Calculated properties

C15 MgCu2; r2SCAN0; cell volume V (24 atoms) 344.6 Å³
Pt4CuAu (P4/mmm); r²SCAN; cell volume 90.24 Å³; number of atoms in the cell 6
Mg4In8SbAs3 (Cm); PET-OMat-S (machine-learned potential); cell volume 834.1 Å³; number of formula units Z 2; volume per atom 26.07 Å³
Mn7Ni8Al5 (No. 139); r²SCAN; cell volume V 495.2 Å³; number of formula units Z 2
Al4SbAs3 (No. 4); r²SCAN; cell volume 360.7 Å³; number of formula units Z 2; volume per atom 22.55 Å³
phi-AgIn2; PBEsol; volume of the conventional unit cell 260.3 Å³; number of atoms in the cell 12
LaLuScCu3 (I4/mmm); r²SCAN; unit cell volume 475.2 Å³; number of atoms in the cell 24; volume per atom 19.80 Å³
In3BP4 (No. 115); PBEsol; volume of the conventional unit cell (Z = 1) 170.9 Å³
BaZnOS (No. 186); r2SCAN+D4; conventional cell volume 170.0 Å³; number of atoms in the cell 8
CS2 (No. 136); r2SCAN+rVV10+SOC; unit cell volume (6 atoms) 158.3 Å³; volume per atom 26.38 Å³
Ta2V3Mn (R-3m); PBEsol; unit-cell volume (hexagonal axes) 254.6 Å³; number of formula units Z 3
CeRhAs (Pnma); r2SCANh; cell volume V (Z = 4) 253.7 Å³
1T-VS2; r2SCAN+rVV10; volume of the unit cell 52.77 Å³; number of atoms in the cell 3
BaPdAs2O7 (C2/m); r2SCAN+rVV10; volume of the conventional unit cell (Z = 4) 685.1 Å³
AlNbO4 (I-4m2); SCAN+rVV10; conventional cell volume (Z = 2) 135.6 Å³
delafossite LaCuO2 (R-3m); r2SCAN+rVV10; unit cell volume (hexagonal axes) 214.9 Å³; number of atoms in the cell 12